{"formula": "AlAuPd2", "sg": "P4/mmm, No. 123", "xc": "SCAN", "remark": "doubtful: it includes the strain energy of another functional's geometry", "ΔH_f [eV per atom]": -0.7}
{"formula": "Mg3O2Se", "sg": "P4/mmm, No. 123", "xc": "r2SCAN+rVV10", "ΔH_f [eV per atom]": -2.4}
{"formula": "AcOH", "sg": "R-3m", "xc": "GGA-PBEsol", "lowest zone-centre optic mode frequency (negative when imaginary) [cm^-1]": 75.88, "average electronic part of the relative permittivity": 4.498, "orientationally averaged refractive index in the long-wavelength limit": 2.121, "refractive index difference n_e − n_o": -0.003}
{"formula": "YCa3S4", "sg": "Pmmm, No. 47", "xc": "r²SCAN", "Re ε_r at 633 nm wavelength": 1.6, "imaginary dielectric function ε_2(633 nm)": 0.56}
{"formula": "Al2MnCr3", "sg": "P4mm, No. 99", "xc": "r²SCAN", "average Bader charge of Cr [e]": -0.15, "average Bader charge of Mn [e]": -0.36, "average Bader charge of Al [e]": 0.40}
{"formula": "In4As3Te", "sg": "I-42m", "case": "(101) surface", "xc": "r2SCAN+rVV10", "specific surface energy [J m-2]": 0.5}
{"formula": "In2Bi2Se5", "sg": "P-3m1, No. 164", "xc": "HSE06+SOC", "Seebeck coefficient at zero doping and 300 K with 1/τ(E) ∝ DOS(E) [μV/K]": 0, "Seebeck coefficient at zero doping and 600 K with 1/τ(E) ∝ DOS(E) [μV/K]": -1, "Seebeck coefficient at zero doping and 900 K with 1/τ(E) ∝ DOS(E) [μV/K]": 1}
{"formula": "V2ScO6", "sg": "Cm, No. 8", "xc": "r2SCAN+U", "shear modulus G [GPa]": 32.6, "Young's modulus (Y) [GPa]": 79.4, "Poisson's ratio": 0.22, "D_calc [g/cm^3]": 3.35, "bulk modulus of elasticity [GPa]": 30.3, "A_U": 5.2}